Calculated properties

r2SCAN meta-GGA gives monoclinic CuO₈V₃ [Cm] a volume of 12.3 Å³/atom.